Computed values

PET-OMat-S (machine-learned potential) predicts that ordered Hg₀.₅Zn₀.₅SnTe₂ (C2/m) has a unit cell volume of 471.3 Å³ and a number of atoms in the cell of 16.
HSE06 gives Na₂TlPS₄ (I4̄2m) a unit cell volume of 405.3 Å³ and a number of atoms in the cell of 16.
r2SCAN predicts that FePtPd₂ (Fm3̄m) has a unit cell volume of 236.3 Å³ and a number of formula units Z of 4.
PBEsol predicts that Hg₃Zn₄S₇ (I4̄m2) has a unit cell volume (28 atoms) of 608.2 Å³ and a volume per atom of 21.72 Å³.